DFT results

## Sc2PtPdGa2 [P-6m2, hexagonal]
SevenNet-l3i5 (machine-learned potential) results
shear modulus (VRH average): 21.78 GPa
Hill-averaged Young's modulus: 61.51 GPa
C11: 202.2 GPa
C12: 148.4 GPa
C13: 81.04 GPa
C33: 116.9 GPa